Simulation summary

(0 1 1) Sr5Zr3F22 surface (#18), top layer F, then 2 F, F and F, from the bulk band edges / r2SCAN / surface ionization energy: 8.92 eV